1. MgNi4O8 in R-3m: r2SCAN+U ΔEf -1.19 eV per atom
2. NbMoO4 in C2/m: r2SCAN+D4 ΔEf -2.48 eV per atom
3. CaNiAs in P-6m2, (10-11) surface: RPBE energy of hydrogen adsorption with the revised Perdew–Burke–Ernzerhof (RPBE) functional -0.52 eV
4. TeO2 (tellurium(IV) oxide) in P-421m: r2SCAN+D4 energy of exfoliation 17.5 meV/Å^2